Calculated properties

We ran DFT-r2SCAN on LuNiPb in #189 and found that its interband part of Im ε(ω) at a photon energy of 3 eV is 22 and its interband part of Im ε(ω) at a photon energy of 5 eV is 7.9.
We ran r2SCAN+rVV10 on the rhombohedral NiBr2(0001)/cubic BeSe(111)A interface and found that its W_sep is 0.30 J/m^2, its shortest interfacial contact distance is 3.20 Å and its interface dipole Δ is -0.28 eV.
When Dy2Ni3Si5 in #72 is calculated with DFT-r2SCAN, the G-modulus is 85.3 GPa, the E is 214 GPa, the Poisson's coefficient ν is 0.26, the mass density is 7.20 g/cc, the bulk modulus of elasticity is 146 GPa and the universal anisotropy factor A_U is 0.19.
When the CuAlO2(01−12)–Ni(001) interface is calculated with r2SCAN+rVV10, the vertical distance across the interface is 1.64 Å.
When HfZr2SeS5 in Cm is calculated with r2SCAN+D3(BJ), the average volume per atom is 23.1 Å^3/atom.
We ran DFT-HSE06 on AgHg2InS4 (001) in #121 (outermost layer half a plane of Hg, subsurface 2 S, from the bulk band edges) and found that its VBM depth below vacuum is 5.90 eV.
When O vacancy in bixbyite In2O3 in Ia-3 (in the growth that favours it most) is calculated with r2SCAN with HSE06 band edges (remark: further charges may be stable), the ΔE_f(q = +2) with the Fermi energy at the VBM is -3.84 eV, the ΔE_f(q = +1) with the Fermi energy at the VBM is -1.48 eV and the ΔE_f(q = 0) with the Fermi energy at the VBM is 1.08 eV.
When La6SbP2Se3 in #12 is calculated with r2SCAN+rVV10, the minimum lanthanum–phosphorus bond distance d_min is 2.97 Å, the minimum lanthanum–selenium bond distance d_min is 3.02 Å and the minimum lanthanum–antimony bond distance d_min is 3.13 Å.